Computed values

With DFT (r2SCAN), we obtain for the (221) surface plane of L12 Fe₃Pt a specific surface energy of 2.14 J/m^2.

Calculations on chalcopyrite silver selenogallate with DFT (r2SCAN) yield an enthalpy of formation of -0.54 eV per atom. When AgGaSe2 (I-42d) is measured, the formation enthalpy is -239.4 kJ/mol (298 K, EMF).

Calculations on a neutral Bi vacancy in Sr2BiF2 [I4/mmm] (25-atom cell, from the pure elements) with DFT (r2SCAN) yield a formation energy E_f of 1.35 eV.

Calculations on Ni2AuGa [Fm-3m] with DFT (PBEsol) yield a wavenumber of the lowest-lying optical phonon at the Brillouin zone centre (negative if imaginary) of 151.6 1/cm.

With hybrid DFT (HSE06), we obtain for trigonal K₃NaCr₂Cl₉ [P3̄m1, #164] a highest Cr on-site moment magnitude within atom-centered spheres of 3.11 μ_B.

With r²SCAN+U+rVV10, we obtain for YNiO(PO4) [P-1] a crystallographic density D_x of 4.55 g/cm^3.

With r²SCAN+rVV10, we obtain for β-gallium monosulfide [P6₃/mmc, #194] a modulus of rigidity of 23 GPa and a Young's modulus (Y) of 56 GPa.

With r²SCAN+rVV10 with HSE06 band edges, we obtain for Ia-3 Lu2O3(110) on R-3 BaSnF6(01-12) a valence band step from BaSnF₆ to Lu₂O₃ of 3.22 eV and a conduction band step from BaSnF₆ to Lu₂O₃ of 1.19 eV.

Calculations on MgZnTe2 [Cm] with r²SCAN+rVV10 yield an atomic volume of 30.7 Å3/atom.

Calculations on rhombohedral Ca₂Rh₃Ir [R3̄m, #166] with DFT (r2SCAN) (remark: metallic, and in good metals electrons carry most of the heat) yield a Pugh's ratio B/G of 2.54, a compressional wave velocity of 4.95 km/s, a transverse wave speed c_T of 2.51 km/s, a Debye sound velocity v_D of 2.82 km/s, a Θ_D of 322 K and a theoretical minimum κ_L of 0.82 W/m·K.

Calculations on Sc on Hf's site in 1T-HfSe2 [P-3m1] (in the growth that favours it most) with r²SCAN+rVV10 with HSE06 band edges yield an energy of formation for net charge 0 with the electron chemical potential at the VBM of 0.54 eV and an energy of formation for net charge -1 with the electron chemical potential at the VBM of 0.55 eV.

Calculations on monoclinic Sn₄HgPbS₂Te₄ [Cm, #8] with hybrid DFT (HSE06) yield a theoretical smallest valence-to-conduction band gap at the same k-point of 0.805 eV.

With PET-OMAD-S (machine-learned potential), we obtain for monoclinic Nb₁₀PdPt [C2/m, #12] a wavenumber of the lowest-lying optical phonon at the Brillouin zone centre (negative if imaginary) of -71.59 1/cm.

With r²SCAN+rVV10, we obtain for orthorhombic SrY₄Te₆ [Cmcm, #63] a strontium electric field gradient (V_zz) of 5.33 ×10²¹ V/m², an EFG asymmetry parameter η at the Sr site of 0.42, a magnitude of e²qQ/h at the Sr site of 39.3 MHz and a highest pure quadrupole resonance frequency of strontium of 6.46 MHz.

Calculations on trigonal YAl₂Ge₂ [P3̄m1, #164] with DFT (r2SCAN) yield a resistivity × MFP, worst axis of 88.3 ×10⁻¹⁶ Ω m².

Calculations on the 193Ir Mössbauer spectrum of MoCrCoIr [Pmmm] with DFT (r2SCAN) yield an Ir IS vs. Ir metal of 1.61 mm/s.

With r²SCAN shifted to the HSE06 gap, we obtain for elpasolite Cs2KInF6 [Fm-3m] a photon energy at which the direct absorption coefficient reaches 10 μm⁻¹ of 8.65 eV, a linear absorption coefficient (direct transitions, 589 nm) of 0.00 per μm and an ideal solar cell efficiency for a 0.5 μm thick absorber with direct absorption only of 0.0 %.

With rVV10, we obtain for rhombohedral CaAgSeCl [R3̄m, #166] (biaxially strained by -1.5% in the (0001) plane) a theoretical E_gap of 1.37 eV.

Calculations on orthorhombic Hf₅Ru₆In [Immm, #71] with DFT (r2SCAN) yield an absorptive part ε_2 of the interband dielectric function averaged from 800 to 2500 nm of 20.

With r²SCAN+rVV10, we obtain for trigonal zirconium selenite [P3̄m1, #164] an enthalpy of formation of -1.78 eV per atom. Experiment gives Zr(SeO3)2 (phase not stated) a formation enthalpy of -1609.5 kJ/mol (298.15 K, HF solution calorimetry).

With DFT (r2SCAN), we obtain for orthorhombic ZrCu₂Ga₃ [Cmmm, #65] a resistivity × MFP, worst axis of 23.6 ×10⁻¹⁶ Ω m².

With r²SCAN+U+rVV10, we obtain for CsPuVCl6 [P312] a plutonium site moment of 4.69 μ_B and a vanadium site moment of -2.49 μ_B.

Calculations on hexagonal LaHS [P6₃/mmc, #194] with r²SCAN shifted to the HSE06 gap yield a zero-frequency electronic refractive index of 2.53, an ε_inf of 6.38, an index of refraction at 589 nm of 2.66, an optical birefringence (λ → ∞) of 0.061, a birefringence Δn at 589 nm of 0.062 and an Abbe number V_d of 15.

With DFT (r2SCAN), we obtain for orthorhombic Ca₂Pt₂Cd [Immm, #71] an absorptive part ε_2 of the interband dielectric function averaged from 800 to 2500 nm of 17.